Calculated properties

We ran r²SCAN with HSE06 band edges on a Cl-on-O substitution in Ge(SO3)2 (P2_1/c) (4e position (0.3, 0.72, 0.59), grown under conditions most conducive to this defect) and found that its formation energy with Fermi level at valence band top (charge +1) is -0.03 eV, its formation energy with Fermi level at valence band top (charge 0) is 2.60 eV and its formation energy with Fermi level at valence band top (charge -1) is 6.68 eV.
When ZrMn2Zn3 (P4/mmm) (-1% (001) biaxial strain) is calculated with N12, the volume is 14.6 Å³/atom.
When Ti3Fe2Pd (P4/mmm) is calculated with PET-OMat-S (machine-learned potential), the elastic constant C44 is 51.99 GPa, the Poisson's ratio (Hill average) is 0.340, the longitudinal speed of sound in a polycrystal is 5.871 km/s, the transverse speed of sound in a polycrystal is 2.892 km/s and the elastic Debye temperature is 402.3 K.
When CrPt9Ag2 (P4/mmm) is calculated with r2SCAN meta-GGA, the density of states within about 0.4 eV of the Fermi level is 0.937 states/eV per atom, the spin polarisation near the Fermi level is 18.68 % and the largest spin moment on one atom is 3.106 μB.
When HoPdGe (Pmmn) is calculated with r2SCAN meta-GGA, the states at the Fermi level is 0.30 per eV per atom.
We ran HSE06 hybrid DFT on Cs2Li2RhO4 (Immm) and found that its calculated least direct gap is 1.87 eV.
We ran DFT-LDA on K2Cd2SnTe4 (C2/m) and found that its volume is 32.5 Å³/atom.
When Ba2Ir3Al9 (C2/c) is calculated with r2SCAN meta-GGA, the field gradient Vzz (Ba) is -4.24 ×10²¹ V/m², the field gradient's asymmetry (Ba) is 0.70, the quadrupole coupling size (Ba) is 24.2 MHz and the highest NQR line (Ba) is 13.1 MHz.
When SrAgIn6 (P4/mmm) is calculated with r2SCAN meta-GGA, the volume is 27.2 Å³/atom.
We ran r2SCAN meta-GGA on zirconium pyroarsenate (C2/c) (600 K) and found that its lattice thermal conductivity is 2.5 W/(m K), its isotopically pure lattice thermal conductivity is 2.5 W/(m K), its lattice thermal conductivity in 100 nm grains is 2.1 W/(m K), its lattice thermal diffusivity is 0.95 mm²/s, its isochoric heat capacity is 2.60 MJ/(m³ K) and its heat capacity weighted anharmonic linewidth percent of frequency is 4.3.
When GaCrCl2F (P4/mmm) is calculated with r²SCAN + SOC, the magnetic anisotropy constant is -0.65 MJ/m³ and the magnetic anisotropy energy is -0.41 meV per magnetic atom.
We ran r2SCAN meta-GGA on Sr2Au4Ga3Sb (P-4m2) and found that its electrons per atom (filled shells, Sb 5s) is 1.7, its band centre from the Fermi level (filled shells, Sb 5s) is -9.66 eV, its electrons per atom (filled shells, Sb 5p) is 3.7 and its band centre from the Fermi level (filled shells, Sb 5p) is -3.56 eV.
When MoRe4B3 (Cmcm) is calculated with a learned potential, on a structure that the potential relaxed and DFT didn't, the volume by a learned potential, on a structure that it relaxed and DFT didn't is 11.22 Å³ per atom, the formation energy by a learned potential, on a structure that it relaxed and DFT didn't is -0.221 eV per atom and the energy above rivals by a learned potential, on a structure that it relaxed and DFT didn't is 75 meV per atom.
We ran r2SCAN meta-GGA on ordered Y2Mg0.5Zn2.5 (P4/mmm) and found that its colour CIELAB (L*) is 79, its colour CIELAB (a*) is 0.00, its colour CIELAB (b*) is 3 and its colour CIELAB (C*) is 3.
When SbS (P-3m1) (temperature: 300, doping: 20) is calculated with r²SCAN with spin-orbit coupling, the conductivity mass with 10²⁰ electrons per cm³ at 300 K is 0.27 mₑ and the conductivity mass with 10²⁰ holes per cm³ at 300 K is 0.76 mₑ.
We ran r2SCAN meta-GGA on LiCdPO4 (Pna2_1) and found that its refractive indices for light polarised (along a) is 1.714, its refractive indices for light polarised (along b) is 1.680 and its refractive indices for light polarised (along c) is 1.706.